DFT results

r2SCAN+rVV10 gives PtV2Se6 (C2/m, No. 12) a shortest contact between layers of 3.46 Å.
r2SCAN+rVV10 predicts that TiSe5 (Cmcm, No. 63) has a shortest contact between layers of 3.91 Å.